Computed values

1. Ba3O [Cmme]: r²SCAN mass that the first step takes up as Al 1.6 %